Simulation summary

LaP7 [P21/c, No. 14] was studied in DFT (r2SCAN), where its largest ωLO among the polar modes equals 486 cm-1.

Within DFT (r2SCAN), Cu2TiAl [Fm-3m] (partner: MgO(001)) is found to have a work of adhesion to the (001) face of MgO calculated with the r²SCAN meta-GGA of 1.20 J/m^2 and a Wad/W_coh on MgO(001) (r2SCAN) of 0.28.

Within DFT (r2SCAN), Ru2PuYb [R-3m, No. 166] is found to have a volume of 19 Å³ per atom.

Within r2SCAN+rVV10, ML arsenene contacted by Ir(100) (remark: the sheet didn't stay whole) is found to have an unrelaxed work of adhesion of 2.41 J/m^2, an interface distance d of 2.18 Å, a work function Φ of the contact of 5.75 eV and a change in E_vac after adding the 2D layer of -1.07 eV.

Ba8As5At [I-4, No. 82] was studied in r2SCAN+rVV10, where its energy above the hull (EAH) equals 0.0 meV per atom, its ρ equals 5.50 g cm⁻³ and its formation energy with SOC equals -1.446 eV per atom.

Co(0001) on ZrO2(−111) (baddeleyite structure) was studied in r2SCAN+rVV10 with HSE06 band edges, where its electron barrier height equals 1.58 eV.

WLuN3 [P21/m, No. 11] was studied in PET-OMAD-S (machine-learned potential), where its B0 equals 64 GPa.

Within r2SCAN+U, CaCoCmO4 [I4mm, No. 107] is found to have a calculated minimum direct band gap of 1.47 eV and a calculated Eg^SOC of 1.09 eV.

Al substituting for Zn in ZnSiN2 [I-42d] (1 in 8) was studied in r2SCAN+D3(BJ)-ATM (remark: doubtful: it includes the strain energy of another functional's geometry), where its substitution energy equals 0.5 eV.

Within DFT (r2SCAN), GaCuPtMn [F-43m, No. 216] is found to have a CIE 1976 lightness of 74, a CIE a* of -1, a b* value of 11 and a chroma in the CIE L*a*b* colour space of 11.

dirubidium trimolybdate [C2/c, No. 15] was studied in DFT (r2SCAN), where its per-atom electron population of the occupied Rb(4p) states equals 6.0, its VBM-referenced center of mass of the occupied Rb 4p partial DOS equals -7.89 eV, its per-atom electron population of the occupied Mo(4d) states equals 3.4, its VBM-referenced center of mass of the occupied Mo 4d partial DOS equals -3.53 eV, its per-atom electron population of the occupied O(2p) states equals 4.7 and its VBM-referenced center of mass of the occupied O 2p partial DOS equals -1.86 eV.

Hf4CoNiP2 [Pm] was studied in DFT (r2SCAN), where its free-carrier plasma frequency equals 2.54 eV, its root-mean-square Fermi velocity equals 2.76 ×10⁵ m/s, its figure of merit ρ0λ equals 22.6 ×10⁻¹⁶ Ω m², its lowest plasma frequency ωp equals 2.04 eV, its largest principal value of ωp equals 2.91 eV and its ρ × λ (best axis) equals 18.3 ×10⁻¹⁶ Ω m².